{"compound": "Hg2Mo2O7 (mercury molybdenum oxide)", "space_group": "P-1, No. 2", "method": "r2SCANh", "magnetic moment [μB/formula unit]": 0.00}
{"compound": "cubic SrF2", "space_group": "Fm-3m", "method": "HSE06", "magnetic moment per formula unit [μB]": 0.00}
{"compound": "Nb2VMoSe6 (niobium vanadium molybdenum selenide)", "space_group": "P63/mcm, No. 193", "method": "r2SCAN", "magnetic moment [μB/formula unit]": 3.0}
{"compound": "Sr4Ir2O9 (strontium iridium oxide)", "space_group": "P-3m1, No. 164", "method": "HSE06", "magnetic moment [μB/formula unit]": 4.00}
{"compound": "NiFe2S4 (nickel iron sulfide)", "space_group": "Imma, No. 74", "method": "r2SCAN", "magnetic moment [μB per formula unit]": 1.83}
{"compound": "In2TeS", "space_group": "R3m, No. 160", "method": "optB86b-vdW", "total spin moment per formula unit [μB]": 0.00}
{"compound": "ScIn intermetallic", "space_group": "Pm-3m, No. 221", "method": "r2SCAN", "net magnetic moment [μB per formula unit]": 0.00}
{"compound": "NbCu2Hg6 intermetallic", "space_group": "Immm, No. 71", "method": "r2SCAN", "magnetic moment [μB per formula unit]": 0.00}
{"compound": "RbZrS2 (rubidium zirconium sulfide)", "space_group": "R-3m, No. 166", "method": "r2SCAN+rVV10", "total magnetic moment per formula unit [μB]": 0.00}
{"compound": "MoOsIr2", "space_group": "P2/m", "method": "r2SCAN", "total spin moment per formula unit [μB]": 0.00}
{"compound": "Pb2V5O8(PO4)3", "space_group": "P1", "method": "r2SCAN+U", "remark": "the magnetic order is undecided", "magnetic moment per formula unit [μB]": 0.00}
{"compound": "AgTaS2", "space_group": "P63mc", "method": "r2SCAN+rVV10", "magnetic moment [μB per formula unit]": 0.00}